r²SCAN+rVV10 gives orthorhombic Ba5SnBi2 [Pnma, #62] a bulk modulus of 23 GPa.

r²SCANh gives tetragonal ordered Sr0.0625Ca0.9375GeN2 [I-4, #82] a formation energy of -0.79 eV per atom.

HSE06 with spin–orbit coupling gives p-type conduction in rhombohedral RbLuS2 [R-3m, #166] a highest power factor over relaxation time (300 K) of 6.7 ×10¹⁰ W/(m K² s), a highest power factor over relaxation time (600 K) of 19 ×10¹⁰ W/(m K² s) and a highest power factor over relaxation time (900 K) of 34 ×10¹⁰ W/(m K² s).

r²SCAN+U predicts that trigonal CsCr(SO4)2 [P-3, #147] has a site moments (Cr) of 2.45 μB.

r2SCAN meta-GGA predicts that TiSn2O4 [P42/mbc] has an elastic constant (C11) of 84.3 GPa, an elastic constant (C12) of 84.0 GPa, an elastic constant (C13) of 37.1 GPa, an elastic constant (C33) of 188 GPa, an elastic constant (C44) of 23.6 GPa and an elastic constant (C66) of 47.8 GPa.

r2SCAN meta-GGA gives a (110)-oriented surface of orthorhombic Ag2SbBS4 [Pmn2_1, #31] (Sb-terminated, with S beneath) a tensile surface stress averaged over directions of 0.5 N/m.

r²SCAN+U gives monoclinic CrH2P3O10 [P2_1/c, #14] a bulk over shear modulus of 1.21, a longitudinal sound speed of 5.32 km/s, a transverse sound speed of 3.34 km/s, a mean sound speed of 3.67 km/s, a Debye temperature of 485 K and a minimum lattice thermal conductivity of 1.3 W/(m K).

a learned potential predicts that amorphous As29Si18S53 has a density of 2.449 g/cm³, a number density of 33.691 atoms/nm³ and a mean coordination of 2.662.

vdW-DF-C09 predicts that C3IN [P21/m] (remark: doubtful: it relaxed to a cell whose proportions differ from the given one's by over 8%) has a calculated band gap of 2.42 eV.

r2SCAN meta-GGA predicts that La2Co2SnSi [P4mm] has a magnetic moment of 0.48 μB per atom.

r2SCAN meta-GGA gives monoclinic ScZrSe3 [C2/m, #12] a mean Bader basin volume (Sc) of 10.9 Å³, a mean Bader basin volume (Zr) of 14.1 Å³ and a mean Bader basin volume (Se) of 31.3 Å³.

vdW-DF3-opt2 gives SrMg2Au [Cmcm] a density of states within about 0.2 eV of the Fermi level of 0.595 states/eV per atom.

PET-MAD-S 1.6+D3(BJ) (machine-learned potential) predicts that monoclinic ordered MoS1.75Se0.25 [Cm, #8] has a formation energy of -1.03 eV per atom.

r²SCAN+rVV10 gives orthorhombic CsNdHgSe3 [Cmcm, #63] a mean on site force constant (Cs) of 26 N/m, a mean on site force constant (Nd) of 100 N/m, a mean on site force constant (Hg) of 79 N/m and a mean on site force constant (Se) of 87 N/m.

HSE06 hybrid DFT predicts that trigonal ordered PbSi0.25Ge0.75 [P3m1, #156] (at the lattice parameters of Sn4SiGe3) (remark: without LO-TO splitting) has a highest zone-center phonon of 383 cm⁻¹.

r²SCAN with spin–orbit coupling predicts that holes in V2O5 [Pnma] has a Seebeck coefficient at 900 K (doping 1e+18 per cm³) of 863 μV/K, a Seebeck coefficient at 900 K (doping 1e+19 per cm³) of 664 μV/K, a Seebeck coefficient at 900 K (doping 1e+20 per cm³) of 466 μV/K and a Seebeck coefficient at 900 K (doping 1e+21 per cm³) of 269 μV/K.

r²SCAN with HSE06 band edges predicts that an Al-on-Si antisite defect in pyrope (Mg3Al2Si3O12) (growth conditions giving the lowest defect formation energy) (remark: further charges may be stable) has a formation energy with Fermi level at valence band top (charge +1) of 2.29 eV, a formation energy with Fermi level at valence band top (charge 0) of 1.82 eV and a formation energy with Fermi level at valence band top (charge -1) of 3.57 eV.

r²SCAN+rVV10 gives CsK2In3Br6 [C2/m] a formation energy of -1.33 eV per atom.

r²SCAN+rVV10 gives chalcopyrite BeCN2 [I-42d, #122] a formation energy of -0.54 eV per atom.

r2SCAN meta-GGA predicts that tetragonal CrMn3 [P-4m2, #115] has a magnetic moment of 0.94 μB per atom.

PBE0 gives F on O's site next to F on O's site in MgO [Fm-3m] a binding energy (positive if they attract) (F_O(+1) + F_O(+1) → F_O–F_O(+2)) of -0.45 eV.

r2SCAN meta-GGA gives tetragonal Y2TiRh4P3 [P-4m2, #115] a resistivity times mean free path along worst axis of 29.9 ×10⁻¹⁶ Ω m².

r²SCAN+U+rVV10 shifted to the HSE06 gap predicts that trigonal MnPoI6 [P-31m, #162] has a refractive index at long wavelengths of 2.56, an electronic permittivity of 6.54, a refractive index at 589 nm of 2.93, a birefringence at long wavelengths of 0.123, a birefringence at 589 nm of 0.112 and an onset of direct absorption at 1 per μm of 2.51 eV.

DFT (PBEsol) gives monoclinic Sr2SnTe5 [Cm, #8] a volume of 34.5 Å³ per atom.